First-principles data

r2SCAN gives Ac3Cu2CmO8 (P4mm) a computed band-gap energy of 0.00 eV.
HSE06 gives monoclinic Rb12O5F2 (#12) a computed band-gap energy of 2.15 eV.
HSE06 predicts that monoclinic RuTe8Cl2 (#15) has a computed band-gap energy of 0.71 eV.
HSE06 gives Ba2SrAl2SnSe9 (P-3m1) a computed band-gap energy of 0.00 eV.
HSE06+D3 gives (C3AsN3BrF7)(C3AsN3F8)3 (P1) a computed band-gap energy of 5.19 eV.
r2SCAN gives monoclinic TlAs (#12) a computed band-gap energy of 0.00 eV.
r2SCAN gives SrAgO2 (P4/mmm) a computed band-gap energy of 0.00 eV.
HSE06+D3(BJ) gives alpha-oxygen (O) a computed band-gap energy of 4.15 eV.